Computed values

Within DFT (PBEsol), FePbTeO6 (space group P-31c, trigonal) is found to have a density of states within about 0.4 eV of the Fermi level of 0.342 states/eV per atom, a spin polarisation near the Fermi level of -98.22 %, a largest spin moment on one atom of 1.648 μB and an energy relative to the P312 order of -0.561 meV/atom. Cd4Sn3S7 (space group Imm2) was studied in DFT (PBEsol), where its density of states within about 0.4 eV of the Fermi level equals 0.125 states/eV per atom. HfZrTiTe3S3 (space group P1, triclinic) was studied in optB88-vdW, where its density of states within about 0.4 eV of the Fermi level equals 0.293 states/eV per atom and its energy of mixing from HfZrTiS6 and HfZrTiTe6 in the R3 structure equals 12.59 meV/atom. Neutral Al on the Ir site (Al_Ir) in Hf2IrAl3 (space group P63/mmc, hexagonal) (supercell of 36 atoms) was studied in HSE06 hybrid DFT, where its density of states within about 0.4 eV of the Fermi level equals 0.546 states/eV per atom. Within AM05, Li2CuRhO4 (space group P2/m, monoclinic) is found to have a density of states within about 0.4 eV of the Fermi level of 0.490 states/eV per atom, a spin polarisation near the Fermi level of -4.03 % and a largest spin moment on one atom of 0.399 μB. Within r2SCAN meta-GGA, Y6As2Sb3Bi (space group C2/m, monoclinic) ((001)-plane biaxial strain: -1.5%) is found to have a density of states within about 0.4 eV of the Fermi level of 0.119 states/eV per atom, an energy relative to the unstrained cell of 5.364 meV/atom and a mean in-plane stress, positive in tension of -2.013 GPa. PdAl (space group R-3m, rhombohedral) was studied in TM, where its density of states within about 0.4 eV of the Fermi level equals 0.327 states/eV per atom. Within HSE12s, TiAg (space group P4/mmm, tetragonal) is found to have a density of states within about 0.4 eV of the Fermi level of 0.985 states/eV per atom. Within TM, MoFe2ScN (space group P4/mmm, tetragonal) is found to have a density of states within about 0.4 eV of the Fermi level of 0.762 states/eV per atom and a largest spin moment on one atom of 1.897 μB. HfV2Mn (space group Immm, orthorhombic) was studied in AM05, where its density of states within about 0.4 eV of the Fermi level equals 1.062 states/eV per atom. Within rev-vdW-DF2, Y2Rh5P2 (space group P4/mmm, tetragonal) is found to have a density of states within about 0.4 eV of the Fermi level of 0.480 states/eV per atom. Within DFT (PBEsol), Mo6Co (space group I4/mmm, tetragonal) is found to have a density of states within about 0.4 eV of the Fermi level of 1.021 states/eV per atom, a spin polarisation near the Fermi level of -9.79 % and a largest spin moment on one atom of 1.111 μB. A neutral Ba vacancy in BaAgSi (space group Immm) (24-atom cell) was studied in r2SCAN meta-GGA, where its density of states within about 0.4 eV of the Fermi level equals 0.551 states/eV per atom. Within DFT (PBEsol), a neutral U-on-W antisite in U2W (space group I4/mmm) (27-atom cell) is found to have a density of states within about 0.4 eV of the Fermi level of 2.091 states/eV per atom. Within DFT (PBEsol), a neutral Sr vacancy in SrRuGe3 (space group P63/mmc) (30-atom cell) is found to have a density of states within about 0.4 eV of the Fermi level of 0.443 states/eV per atom. Within HSE06 hybrid DFT, B incorporated on the S sublattice (B_S) in B1 scandium monosulphide (site fraction 1/16) is found to have a density of states within about 0.4 eV of the Fermi level of 0.428 states/eV per atom. AuAg2Sn (space group I-4m2, tetragonal) was studied in HSE06 hybrid DFT, where its density of states within about 0.4 eV of the Fermi level equals 0.205 states/eV per atom. Within r2SCAN-L, neutral H at an interstitial site (H_i) in Nb10Ga3Sn3 (space group P1, triclinic) (supercell of 32 atoms) is found to have a density of states within about 0.4 eV of the Fermi level of 0.608 states/eV per atom. Within AM05, MnFe2Ge (space group P4/mmm, tetragonal) is found to have a density of states within about 0.4 eV of the Fermi level of 0.818 states/eV per atom, a spin polarisation near the Fermi level of -13.70 % and a largest spin moment on one atom of 2.282 μB. Nb4AlB (space group P4/mcc, tetragonal) was studied in HSEsol, where its density of states within about 0.4 eV of the Fermi level equals 0.437 states/eV per atom. A neutral Ti-on-Hf antisite (site 1 of 3) in Hf5Ti2C7 (space group P-1) (42-atom cell) was studied in DFT (PBEsol), where its density of states within about 0.4 eV of the Fermi level equals 0.158 states/eV per atom. A neutral Al vacancy (V_Al) in TiAuAl2 (space group P4/mmm, tetragonal) (supercell of 32 atoms) was studied in HSE06 hybrid DFT, where its density of states within about 0.4 eV of the Fermi level equals 0.403 states/eV per atom. SrCaPd2Ag2 (space group Imm2) was studied in HSE06 hybrid DFT, where its density of states within about 0.4 eV of the Fermi level equals 0.270 states/eV per atom, its shear modulus (Hill average) equals 26.66 GPa, its Young's modulus (Hill average) equals 70.58 GPa, its energy of mixing from CaPdAg and SrPdAg in the Imma structure equals 2.251 meV/atom, its Poisson's ratio (Hill average) equals 0.324 and its longitudinal speed of sound in a polycrystal equals 3.776 km/s. Within HSE06 hybrid DFT, a neutral N interstitial in BaAu11Zn (space group P-1) (26-atom cell) is found to have a density of states within about 0.4 eV of the Fermi level of 0.244 states/eV per atom.